DFT results

tetragonal Ti₂NbAl₅ (I4/mmm) | DFT-LDA | cell volume V 244.6 Å³ | number of formula units Z 2
trigonal sodium lutetium fluoride (NaLuF₄) (P3) | r²SCAN | cell volume V 208.1 Å³ | number of atoms in the cell 18 | volume per atom 11.56 Å³
orthorhombic Hg₃ZnS₂Te₂ (Amm2) | PBE0 | cell volume V (16 atoms) 458.8 Å³
tetragonal AgZn₂GaSe₄ (I-42m) | r2SCAN+rVV10 | cell volume V (16 atoms) 375.4 Å³
rhombohedral FeNiF₆ (R-3) | MS-PBEl | cell volume V (hexagonal axes, Z = 3) 308.0 Å³
tetragonal CaCuZnGe₂ (I-4m2) | BEEF-vdW | cell volume V (Z = 2) 190.4 Å³
tetragonal MnFe₂Ni₃ (P4/mmm) | GGA-PBE | cell volume V 67.62 Å³ | number of atoms in the cell 6
monoclinic Hf₄Zr₇TaN₁₂ (C2/m) | r²SCAN | cell volume V (48 atoms) 564.5 Å³